DFT results

Compound	Space group	Case	Method	Remark	Result
Fe4Al3Si(110) surface	P4/mmm, No. 123	-	r2SCAN	-	surface energy 1.8 J m-2
La2Zr2O5Se2	I4/mmm, No. 139	-	r2SCAN	-	C11 215 GPa; C12 72.1 GPa; C13 76.4 GPa; C33 142 GPa; C44 34.3 GPa; C66 87.9 GPa
CoNi2Ga	P4/mmm	-1% uniaxial strain along [001]	WC	-	net magnetic moment μ 0.5 μ_B/atom
Mg2Mn3O8	R3m, No. 160	-	r2SCAN+U	-	average spin moment per Mn atom including induced moments 3 Bohr magnetons
TlVCl3(11-20) surface	P6_3/mmc, No. 194	-	r2SCAN+rVV10	-	surface energy 0.2 J m-2
Pm-3m LuMg(100) on Fm-3m MgO(100)	-	-	r2SCAN+rVV10	this method failed a lab check: work of separation	work of separation 0.917 J m-2
SrLaInO4	Pca2_1, No. 29	strontium vacancy (V_Sr)	DD-RSH-CAM	further charges may be stable	trap level E_t − E_v (3+/2+) 1.65 eV; trap depth E_c − E_t (3+/2+) 3.86 eV; trap level E_t − E_v (2+/-) 1.68 eV; trap depth E_c − E_t (2+/-) 3.84 eV; trap level E_t − E_v (-/2-) 2.10 eV; trap depth E_c − E_t (-/2-) 3.42 eV
Sr3Pd8Ag	R3m, No. 160	-	r2SCAN	-	hyperbolic window width 0.00 eV; absorptive part ε_2 of the interband dielectric function averaged from 800 to 2500 nm 32
Ba3CrSn2O9	C2/m	-	r2SCAN+U shifted to the HSE06 gap	-	computed optical absorption onset relative to E_g 0.52 eV; direct absorption edge (α = 10 μm⁻¹) 3.63 eV; absorption coefficient at 589 nm from direct transitions 0.00 per μm; theoretical maximum power conversion efficiency of a 0.5 μm thick solar cell from direct absorption 8.5 %
η-Mo6Ni6C	-	-	r2SCAN	-	spectral reflectance R(λ) at 450 nm 61 %; spectral reflectance R(λ) at 550 nm 61 %; spectral reflectance R(λ) at 633 nm 68 %; spectral reflectance R(λ) at 650 nm 69 %
Gd3Si2S8Br	C2/c	-	r2SCAN	-	valence-band separation E_v1 − E_v2 within the VBM spin channel 0.00 eV
tetragonal copper aluminum disulfide (101) contacted by orthorhombic Pd2B(101)	-	-	r2SCAN+rVV10 with HSE06 band edges	this method failed a lab check: a barrier's change between two metals on one substrate	n-type SBH 2.05 eV; p-type SBH 1.09 eV
B2 cobalt monoaluminide	Pm-3m, No. 221	+2.4% shear strain between [110] and [001]	PBEsol	-	frequency of the lowest Γ-point optical mode (negative values denote imaginary frequencies) 322.9 cm^-1
Ta3Mo	Immm	-	the Boltzmann equation for a metal (on r2SCAN's electron-phonon coupling, with PBEsol's spin-orbit correction)	-	electron mean free path λ at 300 K (r2SCAN, with any SOC correction) 5.6 nm; phonon-limited electrical resistivity at 300 K (r2SCAN, including any spin-orbit correction) 15.69 μΩ cm; r2SCAN resistivity of a square wire of width 8 nm at 300 K, including any spin-orbit correction 16.3 μΩ cm; electron transport relaxation time τ_tr at 300 K (Drude model, r2SCAN, incl. any SOC correction) 8.6 fs; resistivity anisotropy ρ_max/ρ_min 2.56; electron-phonon resistivity at 300 K along the direction of highest conductivity 10.59 μΩ cm
IrSbTe	Pmn21	-	MACE-MPA-0 (machine-learned potential)	-	G_VRH 63.95 GPa; Hill-averaged Young's modulus 163.4 GPa; polycrystalline Poisson's ratio ν (Hill average) 0.278; longitudinal sound speed in the polycrystalline material 4.469 km/s; polycrystalline transverse sound velocity 2.478 km/s; θ_D from elastic constants 287.0 K
Ca3Ni4Sn2	C2/m, No. 12	-	r2SCAN	-	real part of the relative permittivity at 633 nm -2.0; absorptive part ε_2 of the complex permittivity for 633 nm light 13
Eu3Ni6Si2	Im-3m	-	r2SCAN	-	n(Eu 5d) per atom summed over filled states 2.1; occupied Eu 5d band center relative to the Fermi level -2.77 eV; n(Eu 4f) per atom summed over filled states 6.7; occupied Eu 4f band center relative to the Fermi level -0.46 eV; n(Ni 3d) per atom summed over filled states 8.9; occupied Ni 3d band center relative to the Fermi level -1.93 eV
Sr3WN4	Pmn21	interstitial W	r2SCAN with HSE06 band edges	further charges may be stable	E_ZPL (hole capture, initial charge +1) 1.85 eV; relaxation energy E_rel (hole capture, initial charge +1) 0.47 eV; average phonon energy for hole capture in charge state +1 50 meV; lower bound to the Huang-Rhys S factor for hole capture at a centre in charge state +1 9.4; classical energy barrier for hole capture by multiphonon emission at charge +1 1.01 eV; vertical emission energy for radiative hole capture by the +1 state 1.38 eV
LiBaAgGeS4	I-4, No. 82	-	r2SCAN	-	n(Ge 4p) per atom summed over filled states 2.2; n(S 3p) per atom summed over filled states 5.0; occupied S 3p band center relative to the valence band maximum -2.71 eV
antiperovskite Sc3InN	Pm-3m	dilute Si solute	r2SCAN	it replaces In	ΔH_soln (at solute saturation) 0.42 eV; misfit volume ΔV -7.8 Å³ per solute atom
Nb4AlC3	P63/mmc	-	B3LYP	-	ΔE_f -0.6 eV/atom
KPrPdO3	C2/m, No. 12	-	r2SCAN	without LO-TO splitting	maximum zone-center phonon frequency (no LO-TO splitting) 631 cm^-1
GaBAs2	P-4m2	at 6 GPa	r2SCAN	doubtful: two programs disagree under PBEsol	κ_ph ∥ c at 300 K 60.35 W/(m K)
Ca2MgRhO6	P2_1/c, No. 14	-	r2SCAN	-	computed E_gap 0.3 eV
Tl2CuI2Cl2	I4/mmm, No. 139	-	HSE06	-	computed direct band gap 0.61 eV
Ba5Fe3F19	I4/m	-	r2SCAN+U	-	energy above the convex hull 0.0 meV atom⁻¹; ρ_calc 4.76 g cm⁻³
C6H13NO4	P2/c, No. 13	-	r2SCAN+rVV10	-	energy above the convex hull 154 meV atom⁻¹; cohesive energy 4.34 eV/atom; ρ_calc 1.30 g cm⁻³
BaMn2Ti2O7	Imm2	-	r2SCAN+U	-	C44 41.4 GPa; C55 47.9 GPa; C66 68.9 GPa
PbSb2O6-type CaSb2O6	P-31m	Li on Ca's site, in the growth that favours it most	r2SCAN with HSE06 band edges	-	ΔE_f(q = +3) with the Fermi energy at the VBM 2.02 eV; ΔE_f(q = +1) with the Fermi energy at the VBM 2.93 eV; ΔE_f(q = 0) with the Fermi energy at the VBM 2.61 eV; ΔE_f(q = -1) with the Fermi energy at the VBM 3.99 eV
La2YBi2	P4/mbm, No. 127	-	r2SCAN+rVV10	-	largest sphere-integrated spin magnetisation 0.21 Bohr magnetons
FeCl3	P312	at 300 K	r2SCAN+U+rVV10	-	phononic part of the thermal conductivity for heat flow along the crystallographic a axis 4.7 W/(m K); κ_L,b 4.7 W/(m K); c-axis phonon thermal conductivity k_ph 0.86 W/(m K)
ordered HfTa0.5Nb2.5S6	P1, No. 1	-	PBEsol	-	B_0 67 GPa